Computed values

With r²SCAN, we obtain for PtSi3As2 (space group P1) a nearest neighbours (Si–As) of 2.34 Å, a nearest neighbours (Pt–Si) of 2.35 Å and a nearest neighbours (Si–Si) of 2.39 Å.
With r2SCAN and HSE06, we obtain for Tb2CuGe4O12 (space group P-1) a static permittivity of 8.2.
Calculations on CaAuInGa (space group Amm2) with r²SCAN yield a bulk modulus of 68 GPa.
Calculations on CuIn8 (space group I4/mmm) (at 2 gigapascals) with r²SCAN yield a density of states within about 0.2 eV of the Fermi level of 0.387 states/eV per atom.
Calculations on Zr6CoGa2 (space group P-62m) (compare: mixture) with RPBE yield a volume in RPBE of 20.38 Å³ per atom, a formation energy in RPBE of -0.399 eV per atom and a largest moment on an atom in RPBE of 0.00 μB.
Calculations on a P-on-Te antisite in AgIn3P2Te2 (space group P-4m2) (at the chemical potential limit most favorable to the defect) with r2SCAN+rVV10 with HSE06 band edges yield a formation energy with Fermi level at valence band top (charge 0) of 0.37 eV and a formation energy with Fermi level at valence band top (charge -1) of 1.00 eV.
Calculations on Fm-3m Au(100) on Pm-3m KHgF3(100) with r2SCAN+rVV10 (remark: this method failed a lab check: work of separation) yield a work of separation of 1.14 J/m².
With SevenNet-l3i5 (machine-learned potential), we obtain for W3Fe (space group Cmmm) (remark: doubtful: it relaxed to a cell whose proportions differ from the given one's by over 8%) an energy of formation of 0.05 eV/atom.
Calculations on Cr3Se3S (space group Cm) with r²SCAN yield a rms displacement along one axis at 298 K (Cr) of 0.082 Å, a rms displacement along one axis at 298 K (Se) of 0.083 Å and a rms displacement along one axis at 298 K (S) of 0.085 Å.
With r²SCAN, we obtain for BaMg2Ru2O7 (space group I4/mmm) a largest spin moment within a sphere of 1.13 μB.
Calculations on La2CSe (space group P6_3/mmc) with PET-OMAD-S (machine-learned potential) yield a lowest optical phonon at the zone centre (negative if imaginary) of -72.29 cm⁻¹.
Calculations on In3VF6 (space group Pnnm) with r2SCAN+U (remark: has imaginary modes) yield a most imaginary phonon frequency of -34 cm-1, a highest phonon frequency of 539 cm-1 and a highest longitudinal phonon frequency at gamma of 534 cm-1.